Computed values

1. KAu3SeS [P3m1]: r2SCAN+rVV10 energy above hull 42 meV/atom, cohesive energy 3.44 eV/atom, density 7.84 g/cm³, formation energy with spin-orbit coupling -0.403 eV/atom
2. Zn₃(AsO₄)₂ (zinc orthoarsenate) [P2₁/c, no. 14]: HSE06 hybrid DFT theoretical least direct gap 4.54 eV, theoretical band gap with spin-orbit coupling 4.38 eV